According to r2SCAN meta-GGA, ZrPdAu (I4mm) has an elastic modulus c11 of 208 GPa, an elastic modulus c12 of 157 GPa, an elastic modulus c13 of 117 GPa, an elastic modulus c33 of 299 GPa, an elastic modulus c44 of 63.3 GPa and an elastic modulus c66 of 107 GPa.
At the r2SCAN+rVV10 level, KZnSb (P-6m2) shows an elastic modulus c11 of 95.2 GPa, an elastic modulus c12 of 29.3 GPa, an elastic modulus c13 of 5.9 GPa, an elastic modulus c33 of 37.7 GPa and an elastic modulus c44 of 11.3 GPa.
According to r2SCAN meta-GGA, Y2IrCuGa4 (Amm2) has an elastic modulus c11 of 167 GPa, an elastic modulus c12 of 106 GPa, an elastic modulus c13 of 44.7 GPa, an elastic modulus c22 of 194 GPa, an elastic modulus c23 of 78.3 GPa and an elastic modulus c33 of 165 GPa.
According to r2SCAN meta-GGA, Sc3SbO7 (Cmcm) has an elastic modulus c44 of 90.2 GPa, an elastic modulus c55 of 133 GPa and an elastic modulus c66 of 92.3 GPa.
At the r2SCAN meta-GGA level, Sr2CuZn4Ge3 (P-4m2) shows an elastic modulus c11 of 121 GPa, an elastic modulus c13 of 49.9 GPa, an elastic modulus c33 of 111 GPa and an elastic modulus c66 of 32.5 GPa.
According to r2SCAN meta-GGA, Sc2HfRu3Si3 (Amm2) has an elastic modulus c44 of 114 GPa, an elastic modulus c55 of 137 GPa and an elastic modulus c66 of 135 GPa.
At the r2SCAN meta-GGA level, SrLaGa2 (P2_1/m) shows an elastic modulus c46 of -2.7 GPa.
According to r2SCAN meta-GGA, Sr2MgPd3Sb4 (P-4m2) has an elastic modulus c11 of 95.4 GPa, an elastic modulus c12 of 50.2 GPa, an elastic modulus c13 of 63.3 GPa, an elastic modulus c33 of 103 GPa, an elastic modulus c44 of 23.3 GPa and an elastic modulus c66 of 24.2 GPa.
According to r2SCAN meta-GGA, ZrV2P (Cmcm) has an elastic modulus c11 of 303 GPa, an elastic modulus c12 of 111 GPa, an elastic modulus c13 of 114 GPa, an elastic modulus c22 of 307 GPa, an elastic modulus c23 of 92.9 GPa and an elastic modulus c33 of 334 GPa.
At the r2SCAN meta-GGA level, Li3PS4 (Pmn21) shows an elastic modulus c11 of 47.4 GPa, an elastic modulus c12 of 27.5 GPa, an elastic modulus c13 of 22.9 GPa, an elastic modulus c22 of 52.3 GPa, an elastic modulus c23 of 21.6 GPa and an elastic modulus c33 of 59.8 GPa.
According to r2SCAN+U, LaY3Ti4O12 (Pm) has an elastic modulus c44 of 87.2 GPa, an elastic modulus c55 of 73.2 GPa, an elastic modulus c66 of 71.7 GPa, an elastic modulus c15 of -9.7 GPa, an elastic modulus c25 of -6.0 GPa and an elastic modulus c35 of 6.5 GPa.
According to r2SCAN meta-GGA, Ir4Ge3Si (Pm) has an elastic modulus c44 of 81.8 GPa, an elastic modulus c55 of 78.7 GPa, an elastic modulus c66 of 93.7 GPa, an elastic modulus c15 of -7.0 GPa, an elastic modulus c25 of -2.0 GPa and an elastic modulus c35 of 4.5 GPa.
At the r2SCAN+U level, Tl2Mn(H2P2O7)2·2H2O (P-1) shows an elastic modulus c45 of 0.3 GPa, an elastic modulus c46 of 0.4 GPa and an elastic modulus c56 of 0.4 GPa.
According to r2SCAN meta-GGA, MgHgO2 (C2/c) has an elastic modulus c44 of 38.5 GPa, an elastic modulus c55 of 49.9 GPa, an elastic modulus c66 of 29.3 GPa, an elastic modulus c15 of 57.1 GPa, an elastic modulus c25 of 8.3 GPa and an elastic modulus c35 of -32.4 GPa.
At the r2SCAN+rVV10 level, C6H6Cl2FeN2S2 (C2/c) shows an elastic modulus c44 of 3.5 GPa, an elastic modulus c55 of 18.0 GPa, an elastic modulus c66 of 3.7 GPa, an elastic modulus c15 of -11.7 GPa, an elastic modulus c25 of 2.1 GPa and an elastic modulus c35 of -2.9 GPa.
At the r2SCAN+U level, MgNiP2O7 (P-1) shows an elastic modulus c44 of 54.3 GPa, an elastic modulus c55 of 73.1 GPa, an elastic modulus c66 of 80.7 GPa, an elastic modulus c14 of 0.2 GPa, an elastic modulus c15 of 30.3 GPa and an elastic modulus c16 of -9.8 GPa.
According to r2SCAN+rVV10, MgCdTe2 (Pmn2_1) has an elastic modulus c11 of 58.8 GPa, an elastic modulus c12 of 33.7 GPa, an elastic modulus c13 of 28.3 GPa, an elastic modulus c22 of 57.4 GPa, an elastic modulus c23 of 27.5 GPa and an elastic modulus c33 of 67.6 GPa.
According to r2SCAN meta-GGA, La4PtGa3 (Pmm2) has an elastic modulus c44 of 9.7 GPa, an elastic modulus c55 of 14.7 GPa and an elastic modulus c66 of 33.1 GPa.
At the r2SCAN+U level, Fe6OF11 (Cm) shows an elastic modulus c44 of 26.9 GPa, an elastic modulus c55 of 53.1 GPa, an elastic modulus c66 of 27.9 GPa, an elastic modulus c15 of -8.2 GPa, an elastic modulus c25 of 32.6 GPa and an elastic modulus c35 of -9.2 GPa.
At the r2SCAN meta-GGA level, Mn (P4132) shows an elastic modulus c11 of 150 GPa, an elastic modulus c12 of 28.4 GPa and an elastic modulus c44 of 78.7 GPa.
According to r2SCAN meta-GGA, IrPtSn2 (Pmma) has an elastic modulus c44 of 29.9 GPa, an elastic modulus c55 of 81.3 GPa and an elastic modulus c66 of 86.1 GPa.
According to r2SCAN meta-GGA, Ca5Pt2 (C2/c) has an elastic modulus c11 of 55.3 GPa, an elastic modulus c12 of 24.1 GPa, an elastic modulus c13 of 29.3 GPa, an elastic modulus c22 of 54.6 GPa, an elastic modulus c23 of 33.2 GPa and an elastic modulus c33 of 68.3 GPa.
At the r2SCAN meta-GGA level, Zr5Pt (Cmmm) shows an elastic modulus c11 of 167 GPa, an elastic modulus c12 of 66.5 GPa, an elastic modulus c13 of 103 GPa, an elastic modulus c22 of 166 GPa, an elastic modulus c23 of 101 GPa and an elastic modulus c33 of 134 GPa.
At the r2SCAN meta-GGA level, Sr3PtZn (P2_1/m) shows an elastic modulus c11 of 48.5 GPa, an elastic modulus c12 of 16.2 GPa, an elastic modulus c13 of 11.1 GPa, an elastic modulus c22 of 45.0 GPa, an elastic modulus c23 of 20.5 GPa and an elastic modulus c33 of 32.2 GPa.